Crystal & Symmetry & Theory & Remark & m$_{e}$* [mₑ] \\
\hline
GePtO$_{4}$ & I4$_{1}$md, no. 109 & r²SCAN+rVV10 & - & 0.46 \\
Zn4TeS3 & R3m & r²SCAN & - & 0.18 \\
Zn2HfZrN4 & P2/m & HSE06 & doubtful & 0.53 \\
YCr2AlO6 & R3 & r²SCAN & doubtful & 1.83 \\